Computed values

- hexagonal NiCo$_3$ (P6$_3$/mmc): PET-OMat-S (machine-learned potential) conventional cell volume 86.21 Å³, number of formula units Z 2
- rhombohedral ordered NiGe$_{0.25}$Si$_{0.75}$ (R3): DFT (PBE) cell volume V (hexagonal axes, 24 atoms) 287.5 Å³
- LiMg2Tl (Fm-3m): PBE+D3 volume of the conventional unit cell 332.2 Å³, number of formula units Z 4
- triclinic Cu$_5$Pt$_4$Co (P$\bar{1}$): DFT (PBEsol) cell volume 128.7 Å³, number of atoms in the cell 10, volume per atom 12.87 Å³